| Crystal | Symmetry | Functional | Result |
|---|---|---|---|
| tetragonal Sr2PtAg | P4/mmm | DFT (r2SCAN) | Pt 5d orbital occupancy per atom 9.6; normalized first moment of the occupied Pt 5d projected density of states about E_F -2.72 eV; Ag 4d orbital occupancy per atom 9.9; normalized first moment of the occupied Ag 4d projected density of states about E_F -5.02 eV |
| hexagonal Mg14ZrBi | P-6m2 | DFT (r2SCAN) | Zr 4d orbital occupancy per atom 4.1; normalized first moment of the occupied Zr 4d projected density of states about E_F -0.98 eV; Bi 6s orbital occupancy per atom 1.9; normalized first moment of the occupied Bi 6s projected density of states about E_F -11.51 eV; Bi 6p orbital occupancy per atom 4.7; normalized first moment of the occupied Bi 6p projected density of states about E_F -3.35 eV |
| cubic Cs3TeF | Pm-3m | r2SCAN+rVV10 | Cs 5p orbital occupancy per atom 6.0; centroid of the occupied Cs 5p PDOS (E_VBM = 0) -8.73 eV; Te 5s orbital occupancy per atom 1.8; centroid of the occupied Te 5s PDOS (E_VBM = 0) -8.87 eV; Te 5p orbital occupancy per atom 5.3; centroid of the occupied Te 5p PDOS (E_VBM = 0) -0.43 eV |
| orthorhombic YbNiB4 | Pbam | DFT (r2SCAN) | Yb 5d orbital occupancy per atom 2.0; normalized first moment of the occupied Yb 5d projected density of states about E_F -5.28 eV; Yb 4f orbital occupancy per atom 13.5; normalized first moment of the occupied Yb 4f projected density of states about E_F -0.84 eV; Ni 3d orbital occupancy per atom 8.6; normalized first moment of the occupied Ni 3d projected density of states about E_F -2.91 eV |
| hexagonal YTa6Sn6 | P6/mmm | DFT (r2SCAN) | Y 4d orbital occupancy per atom 2.2; normalized first moment of the occupied Y 4d projected density of states about E_F -2.08 eV; Ta 5d orbital occupancy per atom 4.1; normalized first moment of the occupied Ta 5d projected density of states about E_F -2.20 eV; Sn 5s orbital occupancy per atom 1.3; normalized first moment of the occupied Sn 5s projected density of states about E_F -7.91 eV |
| C14H20N2NaO2P | Cc | r2SCAN+rVV10 | C 2p orbital occupancy per atom 2.9; centroid of the occupied C 2p PDOS (E_VBM = 0) -4.89 eV; P 3p orbital occupancy per atom 2.5; centroid of the occupied P 3p PDOS (E_VBM = 0) -2.15 eV; O 2p orbital occupancy per atom 4.4; centroid of the occupied O 2p PDOS (E_VBM = 0) -3.87 eV |
| La12Ir6In | Im-3 | DFT (r2SCAN) | In 5s orbital occupancy per atom 1.3; normalized first moment of the occupied In 5s projected density of states about E_F -5.01 eV; In 5p orbital occupancy per atom 2.4; normalized first moment of the occupied In 5p projected density of states about E_F -0.92 eV |
| cubic molybdenum hexafluoride | - | r2SCAN+rVV10 | Mo 4d orbital occupancy per atom 2.9; centroid of the occupied Mo 4d PDOS (E_VBM = 0) -3.36 eV; F 2p orbital occupancy per atom 5.4; centroid of the occupied F 2p PDOS (E_VBM = 0) -1.22 eV |
| tetragonal Sc5SbAs4 | I4/m | DFT (r2SCAN) | Sc 3d orbital occupancy per atom 1.8; normalized first moment of the occupied Sc 3d projected density of states about E_F -2.43 eV; Sb 5s orbital occupancy per atom 1.6; normalized first moment of the occupied Sb 5s projected density of states about E_F -9.40 eV; Sb 5p orbital occupancy per atom 4.0; normalized first moment of the occupied Sb 5p projected density of states about E_F -2.46 eV |
| tetragonal MgCo2Ga | P4/mmm | DFT (r2SCAN) | Co 3d orbital occupancy per atom 8.0; normalized first moment of the occupied Co 3d projected density of states about E_F -1.70 eV; Ga 4s orbital occupancy per atom 1.3; normalized first moment of the occupied Ga 4s projected density of states about E_F -7.02 eV; Ga 4p orbital occupancy per atom 2.8; normalized first moment of the occupied Ga 4p projected density of states about E_F -3.41 eV |
| monoclinic Y4ZnSeS2 | P2/m | DFT (r2SCAN) | Y 4d orbital occupancy per atom 2.3; normalized first moment of the occupied Y 4d projected density of states about E_F -2.86 eV; Zn 3d orbital occupancy per atom 9.9; normalized first moment of the occupied Zn 3d projected density of states about E_F -7.24 eV; Se 4p orbital occupancy per atom 4.6; normalized first moment of the occupied Se 4p projected density of states about E_F -4.70 eV |
| tetragonal VMnGa2 | P4/mmm | DFT (r2SCAN) | Ga 4p orbital occupancy per atom 2.5; normalized first moment of the occupied Ga 4p projected density of states about E_F -3.97 eV |
| langasite-type La3Zn3Ge2SbO14 | - | DFT (r2SCAN) | Sb 5p orbital occupancy per atom 1.0; centroid of the occupied Sb 5p PDOS (E_VBM = 0) -4.19 eV; O 2p orbital occupancy per atom 5.0; centroid of the occupied O 2p PDOS (E_VBM = 0) -2.30 eV |
| beta1-potassium hexafluorouranate(IV) | - | r2SCAN+U | K 3p orbital occupancy per atom 6.0; centroid of the occupied K 3p PDOS (E_VBM = 0) -12.00 eV; U 6d orbital occupancy per atom 1.1; centroid of the occupied U 6d PDOS (E_VBM = 0) -5.29 eV; U 5f orbital occupancy per atom 2.5; centroid of the occupied U 5f PDOS (E_VBM = 0) -0.96 eV |
| CaRu2Ga3 | Cmcm | DFT (r2SCAN) | Ru 4d orbital occupancy per atom 7.6; normalized first moment of the occupied Ru 4d projected density of states about E_F -2.10 eV; Ga 4s orbital occupancy per atom 1.1; normalized first moment of the occupied Ga 4s projected density of states about E_F -6.82 eV; Ga 4p orbital occupancy per atom 2.2; normalized first moment of the occupied Ga 4p projected density of states about E_F -3.18 eV |
| monoclinic Rb2GeS3 | C2/m | r2SCAN+rVV10 | Rb 4p orbital occupancy per atom 6.0; centroid of the occupied Rb 4p PDOS (E_VBM = 0) -9.85 eV; Ge 4s orbital occupancy per atom 1.2; centroid of the occupied Ge 4s PDOS (E_VBM = 0) -9.51 eV; Ge 4p orbital occupancy per atom 2.2; S 3p orbital occupancy per atom 4.9 |
| monoclinic YSiF7 | P2_1 | DFT (r2SCAN) | Y 4d orbital occupancy per atom 0.9; centroid of the occupied Y 4d PDOS (E_VBM = 0) -2.65 eV; Si 3p orbital occupancy per atom 0.6; centroid of the occupied Si 3p PDOS (E_VBM = 0) -4.48 eV; F 2p orbital occupancy per atom 5.6; centroid of the occupied F 2p PDOS (E_VBM = 0) -1.91 eV |
| ScCoSn2 | Cmcm | DFT (r2SCAN) | Sn 5p orbital occupancy per atom 2.9; normalized first moment of the occupied Sn 5p projected density of states about E_F -3.79 eV |
| orthorhombic Y3RhIr2ZnSn2 | Amm2 | DFT (r2SCAN) | Y 4d orbital occupancy per atom 2.1; normalized first moment of the occupied Y 4d projected density of states about E_F -2.63 eV; Rh 4d orbital occupancy per atom 8.5; normalized first moment of the occupied Rh 4d projected density of states about E_F -2.45 eV; Ir 5d orbital occupancy per atom 8.2; normalized first moment of the occupied Ir 5d projected density of states about E_F -2.43 eV |
| trigonal VMo3Ga2C2 | P3m1 | DFT (r2SCAN) | Ga 4p orbital occupancy per atom 2.1; normalized first moment of the occupied Ga 4p projected density of states about E_F -3.68 eV; C 2p orbital occupancy per atom 3.1; normalized first moment of the occupied C 2p projected density of states about E_F -5.50 eV |
| Sc3AuGa2 | P4/mmm | DFT (r2SCAN) | Sc 3d orbital occupancy per atom 1.9; normalized first moment of the occupied Sc 3d projected density of states about E_F -2.25 eV; Au 5d orbital occupancy per atom 9.6; normalized first moment of the occupied Au 5d projected density of states about E_F -5.30 eV; Ga 4s orbital occupancy per atom 1.3; normalized first moment of the occupied Ga 4s projected density of states about E_F -6.81 eV |
| tetragonal Sc2WO6 | P4_2/mnm | DFT (r2SCAN) | Sc 3d orbital occupancy per atom 1.1; centroid of the occupied Sc 3d PDOS (E_VBM = 0) -3.11 eV; W 5d orbital occupancy per atom 3.0; centroid of the occupied W 5d PDOS (E_VBM = 0) -4.65 eV; O 2p orbital occupancy per atom 4.9; centroid of the occupied O 2p PDOS (E_VBM = 0) -2.61 eV |
| trigonal SrPdCr2O8 | P-3 | DFT (r2SCAN) | Pd 4d orbital occupancy per atom 8.2; centroid of the occupied Pd 4d PDOS (E_VBM = 0) -2.50 eV; Cr 3d orbital occupancy per atom 3.9; centroid of the occupied Cr 3d PDOS (E_VBM = 0) -4.79 eV; O 2p orbital occupancy per atom 4.7; centroid of the occupied O 2p PDOS (E_VBM = 0) -3.44 eV |
| Hg2SbBr | Pmma | r2SCAN+rVV10 | Br 4p orbital occupancy per atom 5.7; centroid of the occupied Br 4p PDOS (E_VBM = 0) -2.03 eV |